compound	space group	method	result
ZrAsS	Immm	r2SCAN	cell volume (Z = 4) 232.3 Å³; volume per atom 19.36 Å³
NbVO4	Cmmm	PET-OMat-S (machine-learned potential)	cell volume 139.5 Å³; number of formula units Z 2
Zn7Sn8BiAs16	P1	HSEsol	cell volume 815.4 Å³; number of atoms in the cell 32
Nb2Ta2CN3	Cmmm	PBEsol	unit cell volume (Z = 2) 170.5 Å³